{"compound": "TlLiTeS3", "space_group": "Cmcm", "method": "DFT-r2SCAN", "volume [Å³ per atom]": 23.2}
{"compound": "PtCoGe2", "space_group": "P2_1/m", "method": "DFT-r2SCAN", "interband ε2 (3 eV)": 16, "interband ε2 (5 eV)": 13}
{"compound": "V2RhBaO8", "space_group": "P-3", "method": "DFT-r2SCAN", "density [g/cm³]": 4.51}
{"compound": "Ni3B", "space_group": "Cmcm", "method": "DFT-r2SCAN", "resistivity times mean free path along worst axis [×10⁻¹⁶ Ω m²]": 9.41}
{"compound": "AlAu3Sc", "space_group": "C2/m", "method": "DFT-r2SCAN", "nearest neighbours (Au–Al) [Å]": 2.69, "nearest neighbours (Sc–Au) [Å]": 2.82}
{"compound": "IrLaSe3", "space_group": "Pnma", "method": "DFT-r2SCAN", "electrons per atom (filled shells, La 5d)": 1.8, "electrons per atom (filled shells, La 4f)": 0.2, "band centre from the valence band top (filled shells, La 4f) [eV]": -2.07, "electrons per atom (filled shells, Ir 5d)": 7.7, "band centre from the valence band top (filled shells, Ir 5d) [eV]": -2.76, "electrons per atom (filled shells, Se 4p)": 4.4}
{"compound": "Cu2Ta", "space_group": "Cmcm", "method": "DFT-r2SCAN", "density [g/cm³]": 12.35, "mean distance to the nearest neighbour [Å]": 2.619, "lattice constant a [Å]": 3.884, "lattice constant b [Å]": 11.35, "lattice constant c [Å]": 3.756, "mean distance from the Cu site to its 12 nearest neighbours [Å]": 2.686}
{"compound": "ordered Cd0.6Hg0.4S", "space_group": "Imm2", "system": "+1.5% (001) biaxial strain, out-of-plane dimension fixed", "method": "CHGNet 0.3.0+D3(BJ) (machine-learned potential)", "energy relative to the unstrained cell [meV/atom]": 4.299, "mean in-plane stress, positive in tension [GPa]": 1.752}
{"compound": "Ba2Al3InO8", "space_group": "P3", "method": "DFT-HSE06", "density [g/cm³]": 4.456, "mean distance to the nearest neighbour [Å]": 1.924, "lattice constant a [Å]": 5.332, "lattice constant c [Å]": 9.056, "mean distance from the In site to its 4 nearest neighbours [Å]": 2.018}
{"compound": "ordered SrTe0.75S0.25", "space_group": "Pm-3m", "system": "+2% uniaxial deformation along [001]", "method": "DFT-r2SCAN", "volume [Å³ per atom]": 36.0}
{"compound": "CsBiVI6", "space_group": "P312", "method": "r2SCAN+U+rVV10", "hole mass (in the ab plane) [m_e]": 5.6, "hole mass (along c) [m_e]": 11}
{"compound": "Ga2Sr3Ge3", "space_group": "Cmcm", "method": "DFT-r2SCAN", "unscreened plasma energy of free electrons [eV]": 1.83, "least unscreened plasma energy over polarisations [eV]": 1.31, "lowest plasmon [eV]": 12.39, "sunlight absorbed by an opaque piece [%]": 53, "daylight through a 10 nm film [%]": 24, "width of hyperbolic range [eV]": 0.00}